Calculated properties

Mo2AsP [Imm2, orthorhombic] / r2SCAN / mean Bader charge (Mo) 0.76 e / mean Bader charge (As) -0.68 e / mean Bader charge (P) -0.84 e
Tl2TiF6 [P-3m1, trigonal] / r2SCAN / mean Bader charge (Tl) 0.92 e / mean Bader charge (Ti) 2.53 e / mean Bader charge (F) -0.73 e
La2Pd12Si7 [P-3, trigonal] / r2SCAN / mean Bader charge (La) 1.58 e / mean Bader charge (Pd) -0.54 e / mean Bader charge (Si) 0.48 e
cubic perovskite CsCdCl3 / r²SCAN+rVV10 / mean Bader charge (Cs) 0.88 e / mean Bader charge (Cd) 1.24 e / mean Bader charge (Cl) -0.71 e
Y2Sc2Sn2C [I4/mmm, tetragonal] / r2SCAN / mean Bader charge (Y) 1.68 e / mean Bader charge (Sc) 1.58 e / mean Bader charge (Sn) -2.12 e / mean Bader charge (C) -2.27 e
MgInGaSn [F-43m, cubic] / r2SCAN / mean Bader charge (Mg) 1.42 e / mean Bader charge (In) -0.44 e / mean Bader charge (Ga) -0.12 e / mean Bader charge (Sn) -0.85 e
Ca5Zn4In [P4/mmm] / r2SCAN / mean Bader charge (Ca) 1.29 e / mean Bader charge (Zn) -1.29 e / mean Bader charge (In) -1.30 e
(C10H10N2)(C4O4) [P-1, triclinic] / r²SCAN+rVV10 / mean Bader charge (C) 0.38 e / mean Bader charge (H) 0.24 e / mean Bader charge (O) -1.25 e / mean Bader charge (N) -1.38 e
ScZrCoRu [P4mm, tetragonal] / r2SCAN / mean Bader charge (Sc) 1.50 e / mean Bader charge (Zr) 1.44 e / mean Bader charge (Co) -1.30 e / mean Bader charge (Ru) -1.65 e
AcPaHfS6 [P-31c] / r²SCAN+rVV10 / mean Bader charge (Ac) 2.19 e / mean Bader charge (Pa) 2.38 e / mean Bader charge (Hf) 2.27 e / mean Bader charge (S) -1.14 e
FeNbTe4 [Pmn2_1, orthorhombic] / r²SCAN+rVV10 / mean Bader charge (Fe) 0.30 e / mean Bader charge (Nb) 1.24 e / mean Bader charge (Te) -0.39 e
RbNpO2(CO3) [Pmn2_1, orthorhombic] / r²SCAN+U / mean Bader charge (Rb) 0.91 e / mean Bader charge (Np) 2.69 e / mean Bader charge (C) 2.36 e / mean Bader charge (O) -1.19 e